Calculated properties

1. Bi2 Te1 in P-3m1: r2SCAN+D4 unit-cell volume 318.6 Å³, number of formula units Z 3
2. Ba1 Pd1 Sn1 in P6_3/mmc: PBEsol unit cell volume (6 atoms) 176.6 Å³
3. potassium strontium orthovanadate (KSrVO4) in P2_12_12_1: r2SCAN cell volume 431.5 Å³, number of formula units Z 4
4. Ge1 Si2 Sn3 in Imm2: LDA volume of the conventional unit cell (12 atoms) 313.6 Å³
5. ZrTiV3Ni in R3m: PET-OMat-S (machine-learned potential) conventional cell volume (hexagonal axes, 18 atoms) 272.7 Å³
6. Mn2SbTe in Pnma: r2SCAN unit-cell volume 370.7 Å³, number of atoms in the cell 16
7. V3Ni12Al in P4/mmm: r2SCAN unit-cell volume (16 atoms) 174.9 Å³, volume per atom 10.93 Å³
8. Nb1 O8 V1 Y2 in I-4: HSE06 unit-cell volume 289.9 Å³, number of atoms in the cell 24